Calculated properties

DFT (r2SCAN) predicts that ordered Ba$_{0.375}$Ca$_{0.125}$Sr$_{0.5}$Cd (R3m, No. 160) has a unit cell volume (hexagonal axes) of 1950 Å³, a number of atoms in the cell of 48 and a volume per atom of 40.62 Å³.
DFT-PBEsol gives MoV$_{2}$Si$_{2}$ (P4/mbm, No. 127) a unit cell volume (Z = 2) of 132.3 Å³.
HSE12s predicts that Hf3Sc3Ru4Ga2 (I4/mmm) has a unit cell volume of 412.3 Å³, a number of formula units Z of 2 and a volume per atom of 17.18 Å³.
DFT-PBE gives PdBi (P2$_{1}$/c, No. 14) a unit cell volume (16 atoms) of 350.9 Å³ and a volume per atom of 21.93 Å³.
DFT (LDA) predicts that SrBa$_{2}$S$_{3}$ (Immm, No. 71) has a unit cell volume (Z = 2) of 352.6 Å³.
SevenNet-0 (machine-learned potential) gives Sn2ZnTe3 (P-3m1) a unit cell volume of 177.8 Å³, a number of atoms in the cell of 6 and a volume per atom of 29.63 Å³.
r²SCAN+rVV10 predicts that Nb$_{2}$K$_{3}$AsSe$_{11}$ (Cc, No. 9) has a unit cell volume (68 atoms) of 1878 Å³.
PET-OMat-S+D3(BJ) (machine-learned potential) predicts that AuS$_{2}$I (C222$_{1}$, No. 20) has a unit cell volume of 449.8 Å³ and a number of atoms in the cell of 16.